Calculated properties

| crystal | space group | theory | remark | result |
|---|---|---|---|---|
| Zr₂WN₄ | P3̄c1 | r2SCAN | - | magnetic moment 0.00 μB/formula unit |
| Zr₃Pt₂Ga | Fd3̄m | r2SCAN | the magnetic order is undecided | magnetic moment 1.3 μB per formula unit |